{"formula": "Mg₂(AsO₄)F", "sg": "Cc", "xc": "r2SCAN meta-GGA", "main Raman peak position [cm^-1]": 880, "percent area of the most intense Raman band": 16, "Raman efficiency (strongest line) [×10⁻⁹ per cm per sr]": 29, "summed Raman efficiency ΣS_i (all peaks) [×10⁻⁹ per cm per sr]": 180, "directionally averaged high-frequency permittivity": 2.65}
{"formula": "BaSnTeO₆", "sg": "P312", "xc": "r2SCAN meta-GGA", "main Raman peak position [cm^-1]": 682, "percent area of the most intense Raman band": 58, "Raman efficiency (strongest line) [×10⁻⁹ per cm per sr]": 180, "summed Raman efficiency ΣS_i (all peaks) [×10⁻⁹ per cm per sr]": 310, "directionally averaged high-frequency permittivity": 3.23}
{"formula": "AgTaP₂O₆(P₂O₇)", "sg": "P2₁2₁2₁", "xc": "r2SCAN meta-GGA", "main Raman peak position [cm^-1]": 1336, "percent area of the most intense Raman band": 40, "Raman efficiency (strongest line) [×10⁻⁹ per cm per sr]": 370, "summed Raman efficiency ΣS_i (all peaks) [×10⁻⁹ per cm per sr]": 940, "directionally averaged high-frequency permittivity": 3.02}
{"formula": "half-Heusler TmNiSb", "xc": "r2SCAN meta-GGA", "main Raman peak position [cm^-1]": 182, "percent area of the most intense Raman band": 88, "Raman efficiency (strongest line) [×10⁻⁹ per cm per sr]": 10000, "summed Raman efficiency ΣS_i (all peaks) [×10⁻⁹ per cm per sr]": 12000, "directionally averaged high-frequency permittivity": 16.52}
{"formula": "Sr₂ZnSbAs", "sg": "Cmc2₁", "xc": "r2SCAN+rVV10 and r2SCAN", "main Raman peak position [cm^-1]": 144, "percent area of the most intense Raman band": 13, "Raman efficiency (strongest line) [×10⁻⁹ per cm per sr]": 550, "summed Raman efficiency ΣS_i (all peaks) [×10⁻⁹ per cm per sr]": 4300, "directionally averaged high-frequency permittivity": 9.07}
{"formula": "SrYCuSe2S", "sg": "Cmcm", "xc": "r2SCAN meta-GGA", "main Raman peak position [cm^-1]": 181, "percent area of the most intense Raman band": 34, "Raman efficiency (strongest line) [×10⁻⁹ per cm per sr]": 450, "summed Raman efficiency ΣS_i (all peaks) [×10⁻⁹ per cm per sr]": 1300, "directionally averaged high-frequency permittivity": 6.61}
{"formula": "MgSO4", "sg": "Cmcm", "xc": "r2SCAN meta-GGA", "main Raman peak position [cm^-1]": 1001, "percent area of the most intense Raman band": 45, "Raman efficiency (strongest line) [×10⁻⁹ per cm per sr]": 60, "summed Raman efficiency ΣS_i (all peaks) [×10⁻⁹ per cm per sr]": 130, "directionally averaged high-frequency permittivity": 2.51}
{"formula": "Zn₂SnSe₄", "sg": "I4̄", "xc": "r2SCAN+rVV10 and r2SCAN", "main Raman peak position [cm^-1]": 200, "percent area of the most intense Raman band": 39, "Raman efficiency (strongest line) [×10⁻⁹ per cm per sr]": 6000, "summed Raman efficiency ΣS_i (all peaks) [×10⁻⁹ per cm per sr]": 15000, "directionally averaged high-frequency permittivity": 7.25}
{"formula": "CsAu₃Se₂", "sg": "P3̄m1", "xc": "r2SCAN+rVV10 and r2SCAN", "main Raman peak position [cm^-1]": 212, "percent area of the most intense Raman band": 76, "Raman efficiency (strongest line) [×10⁻⁹ per cm per sr]": 1500, "summed Raman efficiency ΣS_i (all peaks) [×10⁻⁹ per cm per sr]": 2000, "directionally averaged high-frequency permittivity": 6.09}
{"formula": "ordered ZnSn₀.₅Ge₀.₅N₂", "sg": "Pmn2₁", "xc": "r2SCAN meta-GGA", "main Raman peak position [cm^-1]": 612, "percent area of the most intense Raman band": 51, "Raman efficiency (strongest line) [×10⁻⁹ per cm per sr]": 1100, "summed Raman efficiency ΣS_i (all peaks) [×10⁻⁹ per cm per sr]": 2100, "directionally averaged high-frequency permittivity": 6.29}
{"formula": "Ag₂CdSiSe₂S₂", "sg": "Fmm2", "xc": "r2SCAN meta-GGA", "main Raman peak position [cm^-1]": 253, "percent area of the most intense Raman band": 25, "Raman efficiency (strongest line) [×10⁻⁹ per cm per sr]": 1300, "summed Raman efficiency ΣS_i (all peaks) [×10⁻⁹ per cm per sr]": 4900, "directionally averaged high-frequency permittivity": 6.48}
{"formula": "MgB₉N", "sg": "R3̄m", "xc": "r2SCAN meta-GGA", "main Raman peak position [cm^-1]": 1210, "percent area of the most intense Raman band": 48, "Raman efficiency (strongest line) [×10⁻⁹ per cm per sr]": 2400, "summed Raman efficiency ΣS_i (all peaks) [×10⁻⁹ per cm per sr]": 5100, "directionally averaged high-frequency permittivity": 6.92}